Calculated properties

Calculations on Cs3CrSe2S2 (No. 42) with r²SCAN+rVV10 yield a volume of the conventional unit cell (Z = 4) of 1154 Å³.

Calculations on Co6Li2CdSi3 (No. 65) with PET-OMat-S (machine-learned potential) yield a unit-cell volume (Z = 2) of 281.4 Å³.

With SevenNet-0+D3(BJ) (machine-learned potential), we obtain for Mg2Cd3O5 (R3m) a cell volume (hexagonal axes) of 441.4 Å³, a number of formula units Z of 3 and a volume per atom of 14.71 Å³.

With PET-OMAD-S (machine-learned potential), we obtain for Cu2CdSiSe2Te2 (No. 42) a conventional cell volume (32 atoms) of 786.9 Å³ and a volume per atom of 24.59 Å³.

Calculations on Th(TeO3)2 (No. 14) with r2SCAN yield a unit cell volume (Z = 4) of 585.7 Å³ and a volume per atom of 16.27 Å³.

With r²SCAN+U, we obtain for InWOF2 (No. 123) a volume of the conventional unit cell of 75.05 Å³ and a number of formula units Z of 1.

Calculations on In5GaAl2P8 (Fmm2) with SevenNet-l3i5 (machine-learned potential) yield a unit-cell volume of 1555 Å³ and a number of formula units Z of 4.

With SevenNet-l3i5 (machine-learned potential), we obtain for PdPt2 (No. 194) a conventional cell volume (Z = 2) of 95.53 Å³.